CsAu4Sb2 [Cmmm] | r²SCAN+rVV10 | total magnetization per formula unit: 0.00 μ_B
AsCr2 [Fm-3m] | r²SCAN (remark: not the ground state) | total magnetization per formula unit: 6.86 μ_B